Ca2SnGe3Te6 (Pm) by rev-vdW-DF2 -> net moment 0.00 μB/formula unit
La5Au3 (C2/m) by r2SCAN -> net moment 0.52 μB/formula unit
LuIr2Ga (Cmcm) by r2SCAN -> net moment 0.00 μB/formula unit
CdI2-type cobalt dioxide by LDA (remark: other calculations of this phase find no net moment) -> net moment 0.71 μB/formula unit
Hf2Se3S3 (Pm) by r2SCAN+D4 -> net moment 0.00 μB/formula unit
GeSeS (P21/c) by r2SCAN+rVV10 -> net moment 0.00 μB/formula unit
Mg5Pd4Fe (P4/mmm) by LDA (remark: another spin order may be lower) -> net moment 2.38 μB/formula unit
Er3B5O12 (Pmna) by r2SCAN (remark: 4f moments left out) -> net moment 0.00 μB/formula unit
Mn2FePtNi12 (Pmmm) by PW91 (remark: another spin order may be lower) -> net moment 16.43 μB/formula unit
galena (PbS) (Fm-3m) by HSEsol -> net moment 0.00 μB/formula unit
Na2Ba2OTe2 (I4/mmm) by r2SCAN+rVV10 -> net moment 0.00 μB/formula unit
NbNi2B2C (I4/mmm) by PBE -> net moment 0.00 μB/formula unit
Ru2Co3Rh (P3m1) by PBEsol (remark: another spin order may be lower) -> net moment 3.88 μB/formula unit
TiFe14Ge (Cmmm) by r2SCAN -> net moment 34.27 μB/formula unit
Rb3As2Cl9 (P-3m1) by r2SCAN+rVV10 -> net moment 0.00 μB/formula unit
Cs2S (cesium sulfide) (R-3m) by r2SCAN+rVV10 -> net moment 0.00 μB/formula unit
spinel CuRh2S4 by r2SCAN -> net moment 0.00 μB/formula unit
ScRh3O6 (Cmmm) by r2SCAN -> net moment 0.00 μB/formula unit
Mn2Co3Ni9P7 (P-6) by r2SCAN (remark: the magnetic order is undecided) -> net moment 5.09 μB/formula unit
Mg4Ag11Be (P4mm) by r2SCAN -> net moment 0.00 μB/formula unit
Sr2Au3Zn (Pmm2) by r2SCAN+rVV10 -> net moment 0.00 μB/formula unit
CaCuBi (P63/mmc) by r2SCAN -> net moment 0.00 μB/formula unit
Zr2Ti3Cr (R-3m) by LDA (remark: another spin order may be lower) -> net moment 1.22 μB/formula unit
Th2SiAs (P4/mmm) by r2SCAN -> net moment 0.00 μB/formula unit